Calculated properties

Compound	Space group	Functional	Result
B2 TiRu	-	LAK	volume of the unit cell (Z = 1) 30.09 Å³
MgAuSb	F-43m	DFT (r2SCAN)	volume of the unit cell 271.2 Å³; number of atoms in the cell 12
titanium (Ti)	No. 229	DFT (PBE)	volume of the unit cell (2 atoms) 34.40 Å³; volume per atom 17.20 Å³
BiTe	P-3m1	DFT-LDA	volume of the unit cell 397.9 Å³; number of atoms in the cell 12; volume per atom 33.16 Å³
LaNi2Al3	No. 63	DFT (r2SCAN)	volume of the unit cell 404.2 Å³; number of atoms in the cell 24
KEuGeS4	No. 4	BEEF-vdW	volume of the unit cell 387.9 Å³; number of atoms in the cell 14
α-trilithium antimonide	-	DFT (PBEsol)	volume of the unit cell 154.2 Å³; number of atoms in the cell 8
Heusler Pd2MnGe	-	DFT (r2SCAN)	volume of the unit cell 237.1 Å³; number of atoms in the cell 16; volume per atom 14.82 Å³
Ti4CN3	I4/mmm	DFT (r2SCAN)	volume of the unit cell (Z = 2) 154.2 Å³
Ba3MgZn5Sb6	No. 157	PET-OMat-S (machine-learned potential)	volume of the unit cell 457.4 Å³; number of formula units Z 1
MoFeIr2	No. 123	hybrid DFT (HSE06)	volume of the unit cell (Z = 1) 53.19 Å³
ordered Cd0.5Zn0.5Te	No. 156	DFT (r2SCAN)	volume of the unit cell 127.5 Å³; number of atoms in the cell 4